Rb2Nb6VCl18 in R-3 was studied in r2SCAN+U, where its shear modulus of elasticity equals 19.7 GPa, its Young's modulus E equals 48.2 GPa, its ν equals 0.23, its density equals 3.75 g cm⁻³, its inverse volume compressibility equals 28.9 GPa and its universal anisotropic index equals 0.26.
NiPd4Ti5 in P4/mmm, #123 was studied in r2SCAN, where its average Bader charge of Ti equals 1.25 e, its average Bader charge of Ni equals -1.30 e and its average Bader charge of Pd equals -1.24 e.
Y2(SO4)3 (yttrium(III) sulfate) in R-3c, #167 was studied in r2SCAN, where its first-neighbor distance r(S–O) equals 1.47 Å and its first-neighbor distance r(Y–O) equals 2.23 Å.
a-Se0.81S0.1Ge0.09 was studied in r2SCAN+rVV10 (remark: a learned potential made the glass), where its high-frequency dielectric constant equals 6.81 and its static dielectric constant equals 8.55.